GaB2As3 (space group P3m1, No. 156)
functional: PET-MAD-S 1.6 (machine-learned potential)
unit cell volume: 98.64 Å³
number of formula units Z: 1

Ta4W3Ru (space group Fmmm, No. 69)
functional: DFT (PBEsol)
unit cell volume (64 atoms): 1041 Å³

W2GeSi3 (space group I41md, No. 109)
functional: DFT-LDA
unit cell volume: 326.4 Å³
number of formula units Z: 4
volume per atom: 13.60 Å³

Cr3Al2C2 (space group Cmmm, No. 65)
functional: DFT (PBEsol)
remark: not the ground state
unit cell volume (14 atoms): 150.0 Å³

Be2HgZnS4 (space group Cm, No. 8)
functional: DFT (PBEsol)
unit cell volume (16 atoms): 287.6 Å³

K2ZnSn2Se6 (space group P4/ncc, No. 130)
functional: optB88-vdW
unit cell volume (Z = 4): 1330 Å³

Rh2B (space group Pnnm, No. 58)
functional: DFT (PBEsol)
unit cell volume: 70.45 Å³
number of formula units Z: 2

RhNb9Se20 (space group P-1, No. 2)
functional: r2SCAN+rVV10
unit cell volume (30 atoms): 668.4 Å³